Computed values

| Compound | Space group | Method | Result |
|---|---|---|---|
| BAlN₂ | P3m1 | DFT (LDA) | unit-cell volume (4 atoms) 32.06 Å³ |
| KLiGeAs2 | I-4m2 | DFT-r2SCAN | cell volume 231.0 Å³; number of atoms in the cell 10 |